PBEsol+DMFT run on titanium telluride (TiTe) in P4/nmm, freestanding sheet, 2 layers finished: Sommerfeld coefficient γ = 4.776 mJ/(mol K²)
r²SCAN+rVV10 run on titanium sulfide (TiS₃) in P2₁/m finished: vibrational entropy S_vib at T = 50 K = 6.0 J/(mol K), vibrational entropy S_vib at T = 100 K = 24.8 J/(mol K), vibrational entropy S_vib at T = 200 K = 66.0 J/(mol K), vibrational entropy S_vib at T = 298 K = 98.4 J/(mol K), vibrational entropy S_vib at T = 600 K = 162.8 J/(mol K), vibrational entropy S_vib at T = 1000 K = 212.4 J/(mol K)
DFT-r2SCAN run on Fe-Pd-Pt compound Fe₆Pd₅Pt in Immm finished: energy above the convex hull = 13 meV/atom, cohesive energy per atom = 4.67 eV/atom, total DOS at the Fermi energy = 0.61 per eV per atom, Sommerfeld parameter γ from the bare DOS at EF = 17.2 mJ/(mol K²), theoretical density = 10.71 g cm⁻³, formation energy E_f calculated with spin–orbit coupling (SOC) = -0.155 eV/atom
DFT-r2SCAN run on Mn-Ir-Al compound MnIr₂Al₈ in Immm finished: energy above the convex hull = 29 meV/atom, cohesive energy per atom = 4.78 eV/atom, total DOS at the Fermi energy = 0.15 per eV per atom, Sommerfeld parameter γ from the bare DOS at EF = 3.8 mJ/(mol K²), theoretical density = 6.66 g cm⁻³, formation energy E_f calculated with spin–orbit coupling (SOC) = -0.575 eV/atom
r²SCAN+U run on chromium iridium oxide (CrIrO₄) in P2/c finished: energy above the convex hull = 63 meV/atom, total DOS at the Fermi energy = 0.33 per eV per atom, Sommerfeld parameter γ from the bare DOS at EF = 4.68 mJ/(mol K²), theoretical density = 8.45 g cm⁻³, formation energy E_f calculated with spin–orbit coupling (SOC) = -1.546 eV/atom
r²SCAN+rVV10 run on amorphous Al65La35 oxide (remark: a learned potential made the glass) finished: vibrational contribution to the entropy at 300 K = 2.16 k_B per atom, zero point energy EZP = 76.7 meV/atom
DFT-r2SCAN run on vanadium nickel carbide (V₄Ni₂C) in Fd3̄m finished: energy above the convex hull = 0.0 meV/atom, cohesive energy per atom = 5.46 eV/atom, total DOS at the Fermi energy = 0.25 per eV per atom, Sommerfeld parameter γ from the bare DOS at EF = 4.06 mJ/(mol K²), theoretical density = 6.90 g cm⁻³
DFT-r2SCAN run on Ca-Mg-Ag-Zn compound Ca₂MgAg₃Zn₄ in P4̄m2 finished: energy above the convex hull = 70 meV/atom, cohesive energy per atom = 2.23 eV/atom, total DOS at the Fermi energy = 0.50 per eV per atom, Sommerfeld parameter γ from the bare DOS at EF = 11.7 mJ/(mol K²), theoretical density = 5.60 g cm⁻³
DFT-r2SCAN run on Ti-Pt-Ag compound Ti₂Pt₂Ag in P4/mbm finished: energy above the convex hull = 63 meV/atom, cohesive energy per atom = 5.46 eV/atom, total DOS at the Fermi energy = 0.61 per eV per atom, Sommerfeld parameter γ from the bare DOS at EF = 7.20 mJ/(mol K²), theoretical density = 11.97 g cm⁻³, formation energy E_f calculated with spin–orbit coupling (SOC) = -0.737 eV/atom
r²SCAN+rVV10, quasi-harmonic to first order, at constant pressure, with the electrons' part, if any run on Li4ZnP2 in I212121 finished: constant-pressure heat capacity Cp at 300 K computed with the r2SCAN functional = 153.3 J/(mol K)
PBEsol+DMFT run on calcium cobalt germanide (CaCo₂Ge₂) in I4/mmm finished: Sommerfeld coefficient γ = 6.265 mJ/(mol K²)
r²SCAN+rVV10 run on Te-Sb-Se-Ge glass (18 at.% Sb, 17 at.% Se and 14 at.% Ge, balance Te) (remark: a learned potential made the glass) finished: vibrational contribution to the entropy at 300 K = 5.71 k_B per atom, zero point energy EZP = 20.1 meV/atom
DFT-r2SCAN run on Ti-Fe-Zn compound Ti₃Fe₂Zn in P4/mmm finished: energy above the convex hull = 11 meV/atom, cohesive energy per atom = 4.37 eV/atom, total DOS at the Fermi energy = 0.52 per eV per atom, Sommerfeld parameter γ from the bare DOS at EF = 7.32 mJ/(mol K²), theoretical density = 6.32 g cm⁻³
DFT-r2SCAN run on Ca-Ru-Zn compound Ca₂RuZn₃ in R3̄m finished: energy above the convex hull = 0.0 meV/atom, cohesive energy per atom = 2.74 eV/atom, total DOS at the Fermi energy = 0.46 per eV per atom, Sommerfeld parameter γ from the bare DOS at EF = 6.54 mJ/(mol K²), theoretical density = 5.62 g cm⁻³
PBEsol+DMFT run on D019 GaFe₃, +3% biaxial strain in the (0001) plane, other dimensions held finished: Sommerfeld coefficient γ = 106.04 mJ/(mol K²)
r²SCAN, harmonic run on cubic antiperovskite AlLa₃N, at: R finished: edge wavenumber ratio ν_high/ν_low for the first gap in the r2SCAN lattice vibration spectrum (1 in the absence of a gap) = 1.29, zero-point energy (r2SCAN) = 27.7 meV/atom, DFT (r2SCAN) vibrational entropy at T = 298 K = 193.0 J/(mol K), frequency of the softest phonon at R from r2SCAN DFT (negative if the mode is unstable) = 29 1/cm